First-principles data

formula & space group & theory & result \\
\hline
C16H16N4O6S2 & P-1 & r²SCAN+rVV10 & average Bader charge of C 0.20 e; average Bader charge of H 0.24 e; average Bader charge of O -1.41 e; average Bader charge of N -1.36 e; average Bader charge of S 3.39 e \\
C$_{10}$H$_{16}$N$_2$O$_4$ & P2$_1$ & r²SCAN+rVV10 & average Bader charge of C 0.08 e; average Bader charge of H 0.15 e; average Bader charge of O -0.73 e; average Bader charge of N -0.12 e \\
tetragonal sodium tantalum oxide & - & DFT (r2SCAN) & average Bader charge of Na 0.90 e; average Bader charge of Ta 3.06 e; average Bader charge of O -1.32 e \\
Sr$_2$PdPtGa$_4$ & Amm2 & DFT (r2SCAN) & average Bader charge of Sr 1.37 e; average Bader charge of Pd -1.11 e; average Bader charge of Pt -1.52 e; average Bader charge of Ga -0.03 e \\
C15 LaRh$_2$ & - & DFT (r2SCAN) & average Bader charge of La 1.36 e; average Bader charge of Rh -0.68 e \\
Sn$_2$Sb & I4/mmm & r²SCAN+rVV10 & average Bader charge of Sn 0.19 e; average Bader charge of Sb -0.39 e \\
Zr11VO24 & P1 & r²SCAN+U & average Bader charge of Zr 2.68 e; average Bader charge of V 2.20 e; average Bader charge of O -1.32 e \\
Sr$_2$MnPt$_4$Ge$_3$ & P$\bar{4}$m2 & DFT (r2SCAN) & average Bader charge of Sr 1.43 e; average Bader charge of Mn 0.82 e; average Bader charge of Pt -1.12 e; average Bader charge of Ge 0.27 e \\
Ca$_3$Cm$_2$Sb$_3$O$_{14}$ & P$\bar{1}$ & DFT (r2SCAN) & average Bader charge of Ca 1.62 e; average QTAIM charge on Cm 2.26 e; average Bader charge of Sb 3.09 e; average Bader charge of O -1.33 e \\
Y$_9$Al$_3$N$_2$ & P$\bar{3}$m1 & DFT (r2SCAN) & average Bader charge of Y 1.32 e; average Bader charge of Al -2.33 e; average Bader charge of N -2.09 e \\
Li$_2$MnCr(PO$_4$)$_2$ & P2$_1$/m & r²SCAN+U & average Bader charge of Li 0.91 e; average Bader charge of Mn 1.60 e; average Bader charge of Cr 1.55 e; average Bader charge of P 3.86 e; average Bader charge of O -1.59 e \\
ZnAlON & Pmc2$_1$ & DFT (r2SCAN) & average Bader charge of Zn 1.16 e; average Bader charge of Al 2.51 e; average Bader charge of O -1.60 e; average Bader charge of N -2.07 e \\
KNaIn2Br4 & P2/m & r²SCAN+rVV10 & average Bader charge of K 0.82 e; average Bader charge of Na 0.88 e; average Bader charge of In 0.72 e; average Bader charge of Br -0.79 e \\
PdC$_{10}$N$_2$H$_8$Cl$_4$ & P$\bar{1}$ & r²SCAN+rVV10 & average Bader charge of N -1.27 e; average Bader charge of H 0.13 e; average Bader charge of Pd 0.78 e; average Bader charge of C 0.23 e; average Bader charge of Cl -0.39 e \\
YCo$_4$As$_2$ & P4$_2$/mnm & DFT (r2SCAN) & average Bader charge of Y 1.71 e; average Bader charge of Co 0.06 e; average Bader charge of As -0.97 e \\
VFePt$_3$ & C2/c & DFT (r2SCAN) & average Bader charge of V 1.32 e; average Bader charge of Fe 0.74 e; average Bader charge of Pt -0.69 e \\